Simulation summary

r2SCAN meta-GGA gives Ba3Sc2NpO9 (space group No. 164) a ΔE_hull of 0.0 meV atom⁻¹, a cohesive energy of 6.42 eV/atom, a density of 6.59 g/cc and a spin-orbit-corrected formation energy per atom of -3.498 eV/atom.